According to DFT (r2SCAN), Be2GeSiAs4 (I-4) (at 300 K) has a lattice thermal conductivity within one 100 nm grain (a) of 17 W/(m K), a lattice thermal conductivity within one 100 nm grain (b) of 17 W/(m K) and a lattice thermal conductivity within one 100 nm grain (c) of 14 W/(m K).
According to r2SCAN+U, ScWMoO6 (P-31c) (evaluated at temperature T = 600 K) has a lattice thermal conductivity within one 100 nm grain (a) of 3.6 W/(m K), a lattice thermal conductivity within one 100 nm grain (b) of 3.6 W/(m K) and a lattice thermal conductivity within one 100 nm grain (c) of 3.3 W/(m K).
According to DFT (r2SCAN), Pb2CdTeO6 (C2/c) (evaluated at temperature T = 300 K) has a lattice thermal conductivity within one 100 nm grain (a) of 1.0 W/(m K), a lattice thermal conductivity within one 100 nm grain (b) of 1.1 W/(m K) and a lattice thermal conductivity within one 100 nm grain (c) of 1.2 W/(m K).
According to r2SCAN+U, MnInCrO4 (Imma) (evaluated at temperature T = 600 K) has a lattice thermal conductivity within one 100 nm grain (a) of 5.9 W/(m K), a lattice thermal conductivity within one 100 nm grain (b) of 5.5 W/(m K) and a lattice thermal conductivity within one 100 nm grain (c) of 4.8 W/(m K).
At the DFT (r2SCAN) level, Sm2ReO5 (P4/n) (evaluated at temperature T = 300 K) shows a lattice thermal conductivity within one 100 nm grain (a) of 2.7 W/(m K), a lattice thermal conductivity within one 100 nm grain (b) of 2.7 W/(m K) and a lattice thermal conductivity within one 100 nm grain (c) of 2.9 W/(m K).
According to r2SCAN+U, Ba3Ta2VO9 (P-3m1) (evaluated at temperature T = 600 K) has a lattice thermal conductivity within one 100 nm grain (a) of 3.1 W/(m K), a lattice thermal conductivity within one 100 nm grain (b) of 3.1 W/(m K) and a lattice thermal conductivity within one 100 nm grain (c) of 2.6 W/(m K).